Simulation summary

When Sr2MgMoO6 (space group P21/c) is calculated with r2SCAN+U, the net moment is 0.00 μB/formula unit.
When CsCdAlTe3 (space group C2221) is calculated with r2SCAN+rVV10, the net moment is 0.00 μB/formula unit.
When MgTiTaN3 (space group #187) is calculated with r2SCAN, the net moment is 0.00 μB/formula unit.
When LiCuF4 (space group #65) is calculated with r2SCAN, the net moment is 0.00 μB/formula unit.
We ran r2SCAN on TaSe2 (space group #227) and found that its net moment is 0.00 μB/formula unit.
We ran LDA on full-Heusler ZrCo2Ga (space group #225) (remark: other calculations of this phase find no net moment) and found that its net moment is 0.72 μB/formula unit.
When L12 FePd3 is calculated with HSE06, the net moment is 4.56 μB/formula unit.
We ran r2SCAN on PbSnO3 (space group P63mc) and found that its net moment is 0.00 μB/formula unit.
We ran r2SCAN on Li4La3Au4 (space group Immm) and found that its net moment is 0.00 μB/formula unit.
When epsilon-FeSi (space group P213) is calculated with r2SCAN (remark: the magnetic order is undecided), the net moment is 0.00 μB/formula unit.
We ran r2SCAN+rVV10 on Cs2EuTa6Cl18 (space group #148) and found that its net moment is 7.00 μB/formula unit.
We ran PBE on FeSi2 (space group #225) (remark: doubtful) and found that its net moment is 0.26 μB/formula unit.
We ran r2SCAN on CsLa4Ni9ZnGe10 (space group I-4m2) and found that its net moment is 0.00 μB/formula unit.
We ran PBE on AlCo (space group #129) (remark: another spin order may be lower) and found that its net moment is 1.09 μB/formula unit.
We ran r2SCAN on orthorhombic LaRhO3 and found that its net moment is 0.00 μB/formula unit.
When CrWNi10 (space group #8) is calculated with HSE06 (remark: doubtful; another spin order may be lower), the net moment is 10.35 μB/formula unit.